Computed values

Calculations on TaVB in Pnma with r²SCAN yield an energy above hull of 51 meV/atom, a cohesive energy of 6.93 eV/atom, a states at Fermi level of 0.54 per eV per atom, an unenhanced Sommerfeld coefficient of 3.84 mJ/(mol K²), a density of 11.22 g/cm³ and a formation energy with spin-orbit coupling of -0.653 eV/atom. With PBEsol+DMFT, we obtain for WTiO4 in I41md (under biaxial strain of +2.4% in the (001) plane, other dimensions fixed) an electronic heat capacity coefficient γ of 9.270 mJ/(mol K²). Calculations on Au4BiSb in F-43m with r²SCAN yield an energy above hull of 103 meV/atom, a cohesive energy of 3.00 eV/atom, a states at Fermi level of 0.23 per eV per atom, an unenhanced Sommerfeld coefficient of 3.30 mJ/(mol K²), a density of 14.6 g/cm³ and a formation energy with spin-orbit coupling of 0.109 eV/atom. With r²SCAN, we obtain for ZrNiZn5 in P4/mmm an energy above hull of 40 meV/atom, a cohesive energy of 2.77 eV/atom, a states at Fermi level of 0.37 per eV per atom, an unenhanced Sommerfeld coefficient of 6.16 mJ/(mol K²) and a density of 7.28 g/cm³. With r²SCAN, we obtain for Ni3CrSe4 in P-43m an energy above hull of 89 meV/atom, a cohesive energy of 3.84 eV/atom, a states at Fermi level of 0.70 per eV per atom, an unenhanced Sommerfeld coefficient of 13.12 mJ/(mol K²) and a density of 5.76 g/cm³. With r²SCAN, we obtain for CaF2 in Pnma an isochoric heat capacity (50 K) of 8.7 J/(mol K), an isochoric heat capacity (100 K) of 30.3 J/(mol K), an isochoric heat capacity (200 K) of 56.1 J/(mol K), an isochoric heat capacity (298 K) of 65.1 J/(mol K), an isochoric heat capacity (600 K) of 72.3 J/(mol K) and an isochoric heat capacity (1000 K) of 73.8 J/(mol K). In experiments on CaF2 (Fm-3m), the heat capacity is 67.03 J/(mol K). Calculations on TiZnAl2 in P4/mmm with r²SCAN yield an energy above hull of 0.0 meV/atom, a cohesive energy of 3.76 eV/atom, a states at Fermi level of 0.30 per eV per atom, an unenhanced Sommerfeld coefficient of 2.84 mJ/(mol K²) and a density of 4.62 g/cm³. Calculations on Ba2Pt in Fm-3m with r²SCAN yield an energy above hull of 36 meV/atom, a cohesive energy of 3.94 eV/atom, a states at Fermi level of 0.57 per eV per atom, an unenhanced Sommerfeld coefficient of 4.02 mJ/(mol K²), a density of 6.94 g/cm³ and a formation energy with spin-orbit coupling of -0.647 eV/atom. With r²SCAN, we obtain for TiFe22B6 in Fm-3m an energy above hull of 69 meV/atom, a cohesive energy of 5.13 eV/atom, a states at Fermi level of 0.49 per eV per atom, an unenhanced Sommerfeld coefficient of 33.3 mJ/(mol K²) and a density of 7.32 g/cm³. Calculations on Hf4NbN4 in I4/m (at 20 gigapascals) with PBEsol+DMFT yield an electronic heat capacity coefficient γ of 7.389 mJ/(mol K²). With r²SCAN, we obtain for Hf2PTe in P63/mmc an energy above hull of 18 meV/atom, a cohesive energy of 5.74 eV/atom, a states at Fermi level of 0.34 per eV per atom, an unenhanced Sommerfeld coefficient of 3.16 mJ/(mol K²), a density of 10.25 g/cm³ and a formation energy with spin-orbit coupling of -1.135 eV/atom. Calculations on La3InS6 in P21212 with r²SCAN yield an isochoric heat capacity (50 K) of 69 J/(mol K), an isochoric heat capacity (100 K) of 152 J/(mol K), an isochoric heat capacity (200 K) of 215 J/(mol K), an isochoric heat capacity (298 K) of 233 J/(mol K), an isochoric heat capacity (600 K) of 245 J/(mol K) and an isochoric heat capacity (1000 K) of 248 J/(mol K). Calculations on TaNb2Si2 in P4/mbm with PBEsol+DMFT yield an electronic heat capacity coefficient γ of 8.430 mJ/(mol K²). Calculations on SrCa2Se3 in P-3m1 with PET-OMAD-S (machine-learned potential) yield a lowest optical phonon at the zone centre (negative if imaginary) of 84.97 cm⁻¹, a mean linear thermal expansion coefficient at 300 K of 16.06 10⁻⁶/K, a thermal expansion coefficient across the c axis at 300 K of 16.03 10⁻⁶/K, a thermal expansion coefficient along the c axis at 300 K of 16.11 10⁻⁶/K, a mean Grüneisen parameter at 300 K of 1.547 and a heat capacity at constant pressure at 300 K of 147.18 J/(mol K). With r2SCAN+rVV10, we obtain for Cu2InSnSe4 in I-42m an energy above hull of 85 meV/atom, a cohesive energy of 3.52 eV/atom, a states at Fermi level of 0.39 per eV per atom, an unenhanced Sommerfeld coefficient of 7.28 mJ/(mol K²), a density of 5.59 g/cm³ and a formation energy with spin-orbit coupling of -0.371 eV/atom. With r²SCAN, we obtain for LaCu2In in Fm-3m a specific heat at 300 K of 0.273 J/(g K) and an electrons part of heat capacity of 1.2 J/(mol K). With r²SCAN, we obtain for Ti2W in I4/mmm an energy above hull of 97 meV/atom, a cohesive energy of 5.72 eV/atom, a states at Fermi level of 1.15 per eV per atom, an unenhanced Sommerfeld coefficient of 8.13 mJ/(mol K²), a density of 9.30 g/cm³ and a formation energy with spin-orbit coupling of 0.071 eV/atom. Calculations on TiCu3 in Pm-3m with PBEsol+DMFT yield an electronic heat capacity coefficient γ of 24.460 mJ/(mol K²). With r²SCAN, we obtain for Ag3Au2Zn9 in C2/m an energy above hull of 66 meV/atom, a cohesive energy of 2.11 eV/atom, a states at Fermi level of 0.23 per eV per atom, an unenhanced Sommerfeld coefficient of 7.4 mJ/(mol K²), a density of 9.78 g/cm³ and a formation energy with spin-orbit coupling of -0.064 eV/atom. Calculations on Ca6MnN5 in P63/mcm with r²SCAN yield a vibrational entropy (50 K) of 12 J/(mol K), a vibrational entropy (100 K) of 61 J/(mol K), a vibrational entropy (200 K) of 175 J/(mol K), a vibrational entropy (298 K) of 266 J/(mol K), a vibrational entropy (600 K) of 455 J/(mol K) and a vibrational entropy (1000 K) of 602 J/(mol K). Calculations on Ca3Ni in Pnma with r²SCAN yield an energy above hull of 7 meV/atom, a cohesive energy of 2.78 eV/atom, a states at Fermi level of 0.69 per eV per atom, an unenhanced Sommerfeld coefficient of 6.56 mJ/(mol K²) and a density of 2.30 g/cm³. With r2SCAN+U, we obtain for Ag3CrBr2F6 in P-1 an energy above hull of 24 meV/atom, a states at Fermi level of 0.28 per eV per atom, an unenhanced Sommerfeld coefficient of 7.9 mJ/(mol K²) and a density of 5.39 g/cm³. With PBEsol+DMFT, we obtain for Rh5NiAl4 in P4/mmm an electronic heat capacity coefficient γ of 28.78 mJ/(mol K²). Calculations on Pd2Pt4Bi in C2/m with r²SCAN yield an energy above hull of 47 meV/atom, a cohesive energy of 4.81 eV/atom, a states at Fermi level of 0.83 per eV per atom, an unenhanced Sommerfeld coefficient of 13.65 mJ/(mol K²), a density of 17.35 g/cm³ and a formation energy with spin-orbit coupling of -0.023 eV/atom.